Computed values

When M'-TaYO4 (P2/c) (element: O) is calculated with r2SCAN, the mean O 1s core-level shift due to screening is 1.60 eV. We ran r2SCAN+SOC on ordered In0.5Ga0.5As (P4/nmm) (remark: doubtful) and found that its electronic DOS in a window of about ±0.4 eV centered on the Fermi energy is 0.341 states/eV per atom. When the (110) surface of CeSi2 (I41/amd) (10.0 Å film) is calculated with HSE06, the electronic DOS in a window of about ±0.2 eV centered on the Fermi energy is 0.699 states/eV per atom. We ran r2SCAN on an isolated Bi solute atom in Ru2CaGe2 (I4/mmm) (remark: it replaces Ge; with a chemical potential of -1.0 eV for the replaced atom) and found that its dissolution energy from the elemental solute is 0.63 eV. When Al2RuFe (P4/mmm) is calculated with r2SCAN with spin–orbit coupling, the Fe orbital magnetic moment (spin quantization axis along a) is 0.083 Bohr magnetons and the Al orbital magnetic moment (spin quantization axis along a) is 0.004 Bohr magnetons. We ran HSE06 on NiTa2Te2O10 (P-1) and found that its electronic part of the relative permittivity (ε_el) is 4.59, its n is 2.14, its optical birefringence is 0.197, its sub-bandgap reflectance is 0.132 and its electronic polarizability volume is 24.5 Å³ per formula unit. When NOCl (P21/c) (at 6 GPa) is calculated with r2SCAN+D3(BJ) (remark: without LO-TO splitting), the ω_max(Γ) is 2014 cm^-1. When In2NiNa3O6 (C2/m) is calculated with r2SCAN+U shifted to the HSE06 gap, the 589 nm index of refraction with vibration direction nearly normal to (001) is 1.99, the refractive index at 589 nm in a direction 6° from the b axis is 2.16 and the refractive index at 589 nm for light polarized at 11° to a is 2.43.